crystal	symmetry	functional	calculated energy gap for one spin direction [eV]
La2Ca3Sb3O14	C2/m	HSE06	4.47